DFT results

IrP3Si3 (space group P21, monoclinic) | r2SCAN + spin-orbit coupling | undoped Seebeck coefficient with scattering by density of states (900 K): -628 μV/K
Ag3AsO4 (space group P-43n, cubic) | r2SCAN + spin-orbit coupling (remark: The undoped crystal's own electrons and holes change the coefficient by 10 μV/K or more up to 10²⁰ per cm³ at 300 K, up to 10²⁰ at 600 K and up to 10²¹ at 900 K, and the second set's often at heavier doping and lower temperature too. Those values, of which some even have their sign reversed, hang on the gap, and on giving electrons and holes the same relaxation time. r2SCAN usually makes a gap too narrow. HSE06 gives these bands a gap of 1.23 eV) | undoped Seebeck coefficient with scattering by density of states (300 K): -143 μV/K | undoped Seebeck coefficient with scattering by density of states (600 K): -104 μV/K | undoped Seebeck coefficient with scattering by density of states (900 K): -91 μV/K